HfPdZn₂ (F4̄3m, No. 216) by PBEsol -> unit cell volume 247.3 Å³, number of atoms in the cell 16
V₅Ru₄Ir (P4/mmm, No. 123) by r²SCAN -> unit cell volume (Z = 1) 135.4 Å³, volume per atom 13.54 Å³
Ba₄FeNiO₈ (Pc, No. 7) by CHGNet 0.3.0 (machine-learned potential) -> unit cell volume 494.2 Å³, number of formula units Z 2
Ra₆Ru₃O₁₂Cl₂ (P3̄m1, No. 164) by r²SCAN -> unit cell volume (Z = 1) 472.2 Å³
PbNi₄O₈ (P1̄, No. 2) by HSE06 -> unit cell volume (Z = 1) 164.2 Å³
Al₈PAs₆Sb (R3m, No. 160) by PBEsol -> unit cell volume (hexagonal axes) 1117 Å³, number of formula units Z 3
GaTa₄Te₆Se₂ (Imm2, No. 44) by r²SCAN+rVV10 -> unit cell volume 668.2 Å³, number of atoms in the cell 26
ordered Mg₀.₇₅Cd₀.₂₅Se (I4̄2m, No. 121) by HSEsol -> unit cell volume 421.6 Å³, number of atoms in the cell 16
SrYBi₃Nb₂O₁₁Te (P2₁, No. 4) by r²SCANh -> unit cell volume 589.4 Å³, number of formula units Z 2, volume per atom 15.51 Å³
fluorite-type SrF₂ by PBE+D4 -> unit cell volume (12 atoms) 198.7 Å³
TaVS₂Se₂ (P3m1, No. 156) by PBE+D3(BJ) -> unit cell volume 114.5 Å³, number of atoms in the cell 6
α-Si3N4 (P31c) by r²SCAN+rVV10 -> unit cell volume (Z = 4) 291.5 Å³
SrCaNi₃ (P3m1, No. 156) by PBEsol -> unit cell volume (Z = 1) 114.5 Å³, volume per atom 22.91 Å³
LaLu₂N₃ (P6₃/mmc, No. 194) by r²SCAN -> unit cell volume 175.9 Å³, number of atoms in the cell 12
SrMg₂Zr₂O₇ (Imm2, No. 44) by r²SCAN -> unit cell volume (24 atoms) 303.2 Å³
Sc₂Ge₂S₇ (C2/m, No. 12) by PBEsol -> unit cell volume (22 atoms) 497.9 Å³